Calculated properties

LuScAl<sub>2</sub>O<sub>6</sub> (space group R32) by SevenNet-0 (machine-learned potential) → unit-cell volume (hexagonal axes) 296.7 Å³, number of atoms in the cell 30